We ran PBEsol+DMFT on IrRu2W (Cmcm) and found that its Sommerfeld coefficient γ is 6.888 mJ/(mol K²). When As6PdRu (Pn-3) is calculated with r2SCAN, quasi-harmonic to first order, at constant pressure, with the electrons' part, if any, the r2SCAN isobaric heat capacity at 300 K is 186.4 J/(mol K).